Computed values

Crystal  Space group  Case  Method  Result
tetragonal LiNaAl₂S₄  I4̄  -  PET-MAD-S 1.6 (machine-learned potential)  shear modulus (VRH average) 18.14 GPa; E_VRH 47.80 GPa; C11 71.09 GPa; C12 28.41 GPa; C13 37.71 GPa; C33 47.71 GPa
tetragonal TaGa₂Al₃  P4̄m2  -  SevenNet-0 (machine-learned potential)  shear modulus (VRH average) 8.19 GPa; E_VRH 23.85 GPa; C11 107.4 GPa; C12 87.04 GPa; C13 67.65 GPa; C33 147.0 GPa
hexagonal BaAgHgGa₃  P6₃/mmc  -  PET-MAD-S 1.6 (machine-learned potential)  shear modulus (VRH average) 18.82 GPa; E_VRH 50.29 GPa; maximum phonon frequency at Γ (simulation cell) 170.4 1/cm; mixing energy relative to BaAg₂Ga₃ and BaHg₂Ga₃ in the P6/mmm structure 2.264 meV atom⁻¹; Hill-averaged Poisson ratio 0.336; isotropic aggregate VP 3.105 km/s
tetragonal LaScP  I4/mmm  -  PET-OMat-S (machine-learned potential)  shear modulus (VRH average) 33.62 GPa; E_VRH 86.56 GPa; C11 109.7 GPa; C12 53.43 GPa; C13 43.66 GPa; C33 110.0 GPa
hexagonal Rb₂Cu₂SeTe  P6̄m2  -  DFT-PBEsol  shear modulus (VRH average) 20.41 GPa; E_VRH 51.29 GPa; C11 87.54 GPa; C12 37.40 GPa; C13 12.84 GPa; C33 43.63 GPa
W7Cu  C2/m  -  SevenNet-0 (machine-learned potential)  shear modulus (VRH average) 37.86 GPa; E_VRH 108.9 GPa; Hill-averaged Poisson ratio 0.438; isotropic aggregate VP 4.401 km/s; S-wave velocity of the polycrystalline material 1.458 km/s; elastic-constant Debye temperature TD 197.1 K
monoclinic K₂Cd₂SSe₂  C2/m  -  PET-OMAD-S (machine-learned potential)  shear modulus (VRH average) 8.16 GPa; E_VRH 21.63 GPa; Hill-averaged Poisson ratio 0.325; isotropic aggregate VP 2.799 km/s; S-wave velocity of the polycrystalline material 1.425 km/s; elastic-constant Debye temperature TD 154.6 K
trigonal Li₂Nb₂SeTe₃  P3m1  P = 4 GPa  DFT (r2SCAN)  shear modulus (VRH average) 47.21 GPa; E_VRH 117.2 GPa; C11 147.0 GPa; C12 42.84 GPa; C13 47.81 GPa
monoclinic B₃PAsSb  Cm  -  PET-OMat-S (machine-learned potential)  shear modulus (VRH average) 106.8 GPa; E_VRH 248.2 GPa; Hill-averaged Poisson ratio 0.162; theoretical Vickers hardness (Hv, empirical model) 16.12 GPa; isotropic aggregate VP 7.300 km/s; S-wave velocity of the polycrystalline material 4.636 km/s
hexagonal TiZr₃Nb₂N₆  P6̄m2  -  PET-MAD-S 1.6 (machine-learned potential)  shear modulus (VRH average) 176.8 GPa; E_VRH 426.4 GPa; C11 487.2 GPa; C12 130.1 GPa; C13 94.06 GPa; C33 563.8 GPa
orthorhombic BaSrNi₂Ru₂Ge₄  C222  -  MACE-MPA-0 (machine-learned potential)  shear modulus (VRH average) 27.88 GPa; E_VRH 71.93 GPa; Hill-averaged Poisson ratio 0.290; isotropic aggregate VP 3.718 km/s; S-wave velocity of the polycrystalline material 2.022 km/s; elastic-constant Debye temperature TD 246.1 K
V4SnC2Se  P-6m2  -  PET-MAD-S 1.6 (machine-learned potential)  shear modulus (VRH average) 89.99 GPa; E_VRH 225.6 GPa; C11 267.4 GPa; C12 103.4 GPa; C13 82.31 GPa; C33 303.8 GPa